DFT (r2SCAN) gives ZrIn3 in I4/mmm a ħω_p,a of 4.6 eV and a Drude plasma energy ħω_p in the c direction of 4.2 eV.
DFT (r2SCAN) predicts that MAX-phase GaNTi2 has a ħω_p of 3.8 eV, a Fermi-surface rms of the electron group velocity of 0.41 ×10⁶ m/s, a density of states at the Fermi level for both spins of 0.41 per eV per atom, a λ_e-ph of 0.30, an electron–phonon transport coupling constant λ_tr of 0.32 and a phonon energy at 50% of the integrated transport EPC strength λ_tr of 31 meV.